| Crystal | Space group | Functional | Remark | Result |
|---|---|---|---|---|
| Y3IrPt2Sn3 | P-62m | PBEsol with spin–orbit coupling | - | critical temperature for superconductivity with Coulomb parameter μ* = 0.10 0.00 K; critical temperature for superconductivity with Coulomb parameter μ* = 0.16 0.00 K |
| Hf5TaN6 | C2/m, #12 | r²SCAN | metallic, and in good metals electrons carry most of the heat | bulk-to-shear modulus ratio 1.88; speed of longitudinal sound waves 5.95 km s⁻¹; shear sound velocity 3.32 km s⁻¹; average sound velocity 3.70 km s⁻¹; Debye temperature 489 K; lower limit of lattice thermal conductivity 1.4 W/m-K |